{"compound": "Y6CuS4", "space_group": "Cmcm, #63", "method": "r²SCAN", "E_f [eV/atom]": -1.71}
{"compound": "Cr3SnS8", "space_group": "R-3m, #166", "method": "r²SCAN + spin-orbit coupling", "spin magnetization μ₀M [T]": 0.31}
{"compound": "ScZrSeS", "space_group": "R3m, #160", "method": "r²SCAN", "elastic shear modulus [GPa]": 57.1, "Young modulus [GPa]": 147, "negative ratio of transverse to axial strain": 0.29, "density [g/cm³]": 5.42, "bulk modulus B [GPa]": 114, "universal anisotropic index": 0.75}
{"compound": "Ca2MnIr3Si4", "space_group": "P-4m2, #115", "method": "r²SCAN", "mean Bader effective charge QB of Ca [e]": 1.41, "mean Bader effective charge QB of Mn [e]": 0.50, "mean Bader effective charge QB of Ir [e]": -2.11, "mean Bader effective charge QB of Si [e]": 0.75}
{"compound": "Ag2ZnSiTe4", "space_group": "I-4, #82", "system": "Co-for-Zn substitution (Co(Zn)), under the most favorable growth conditions for the defect", "method": "r²SCAN+rVV10 with HSE06 band edges", "formation energy for EF in the middle of the band gap [eV]": 0.67}
{"compound": "Y2S3", "space_group": "Pnma", "method": "r²SCAN shifted to the HSE06 gap", "n(0)": 2.63, "ε∞": 6.92, "real part of the complex refractive index at 589 nm": 2.91, "static electronic birefringence": 0.064, "Δn at 589 nm": 0.132, "direct absorption onset at α = 1 μm⁻¹ [eV]": 2.14, "experiment": "Y2S3 (P21/m): refractive index = 2.61 (at 589 nm, only one index listed)"}
{"compound": "BaMgO2", "space_group": "Cmcm, #63", "method": "r²SCAN", "remark": "without LO-TO splitting", "highest-frequency Γ mode without LO–TO splitting [1/cm]": 666}
{"compound": "Y2SbO4(AsO4)", "space_group": "P2/c", "system": "(010) surface", "method": "r²SCAN", "surface energy σ [J m⁻²]": 0.91}